DFT results

Nb2CoB2 (P4/mbm) by r²SCAN => volume 11.3 Å³/atom
RbSnS2O8 (#147) by r²SCAN => volume 15.4 Å³/atom
SnPb2SrBr8 (#10) by r2SCAN+rVV10 => volume 36.0 Å³/atom
CoPbBr4 (#63) by r2SCAN+U+rVV10 => volume 32.4 Å³/atom